First-principles data

Compound & Space group & Case & Theory & Remark & Result \\
\hline
a-(HfO2)0.78(WO3)0.22 & - & - & r2SCAN+rVV10 & a learned potential made the glass & electronic dielectric constant 4.19; static dielectric constant 16.1 \\
perovskite NaCoF3 & - & (100) surface, thickness t = 8.4 Å & PBEsol & not the ground state & surface electron affinity 4.8 eV \\
PrCo2Ge2 & I4/mmm, no. 139 & - & r2SCAN & - & bulk modulus 111 GPa \\
HoTl3 & Pm-3m, no. 221 & (111) surface, HoTl3 termination above HoTl3 & r2SCAN & - & outer atoms move out from slab middle (Ho) -0.21 Å; outer atoms move out from slab middle (Tl) 0.26 Å \\
TaNbWSi6 & Fmm2, no. 42 & - & optB88-vdW & doubtful: it includes the strain energy of another functional's geometry & formation energy -0.2 eV per atom \\
ScAs3S6 & P21/m, no. 11 & - & r2SCAN+rVV10 & - & electron mass (along b) 0.20 m_e; electron mass (at 3° from c) 1.3 m_e; electron mass (at 3° from the normal to the bc plane) 1.6 m_e \\
Zr3InN & P-1, no. 2 & - & r2SCAN & - & states at the Fermi level 0.47 per eV per atom \\
La4As2O3S6 & Iba2, no. 45 & (010) surface, a half-occupied layer of O termination above LaS & r2SCAN & - & outer atoms move out from slab middle (O) -0.28 Å \\